With GGA-PBEsol, we obtain for IrB (space group Cmcm, orthorhombic) a volume of the unit cell (8 atoms) of 88.84 Å³ and a volume per atom of 11.10 Å³.

Calculations on RuTiO3 (space group R-3, rhombohedral) with r²SCAN yield a unit cell volume (hexagonal axes) of 313.3 Å³ and a number of formula units Z of 6.

With GGA-PBEsol, we obtain for fluorite-type Al2Cu a unit cell volume (12 atoms) of 189.0 Å³.

Calculations on Zn3CdMg2Te6 (space group P3m1, trigonal) with PET-MAD-S 1.6 (machine-learned potential) yield a cell volume V (Z = 1) of 375.2 Å³.

With r²SCAN, we obtain for Cd2SSe (space group R-3m, rhombohedral) a unit cell volume (hexagonal axes) of 260.1 Å³ and a number of formula units Z of 3.

Calculations on chalcopyrite GaCuTe2 with AM05 yield a unit cell volume of 432.0 Å³ and a number of atoms in the cell of 16.

Calculations on NiCo2S4 (space group Fd-3m) with r²SCAN yield a unit cell volume of 802.7 Å³ and a number of atoms in the cell of 56.

Calculations on BaAlPaO5 (space group C2/c) with r²SCAN yield a volume of the unit cell (32 atoms) of 519.4 Å³.

With PET-OMat-S (machine-learned potential), we obtain for HfZnCu2S4 (space group I-4, tetragonal) a unit cell volume of 321.8 Å³ and a number of atoms in the cell of 16.

With r2SCAN+rVV10, we obtain for SnK2Br6 (space group P4/mnc, tetragonal) a unit cell volume of 571.7 Å³ and a number of atoms in the cell of 18.

With GGA-PBE, we obtain for Au2La (space group Imma, orthorhombic) a unit-cell volume (12 atoms) of 293.9 Å³ and a volume per atom of 24.49 Å³.

With HSE, we obtain for Sn4PtNiFe2Nb4 (space group I-4, tetragonal) a unit cell volume of 431.3 Å³, a number of atoms in the cell of 24 and a volume per atom of 17.97 Å³.

Calculations on MgRaPH (space group P3m1, trigonal) with r²SCAN yield a cell volume V of 91.64 Å³ and a number of formula units Z of 1.

Calculations on Pt2Mo-type VNi2 (space group Immm) with GGA-PBEsol yield a unit-cell volume of 66.27 Å³ and a number of atoms in the cell of 6.

Calculations on BaNpCl6 (space group R-3) with r2SCAN+rVV10 yield a unit cell volume (hexagonal axes, Z = 3) of 763.4 Å³.

Calculations on Li5Si2 (space group R-3m, rhombohedral) with r²SCAN yield a cell volume (hexagonal axes, Z = 3) of 300.1 Å³.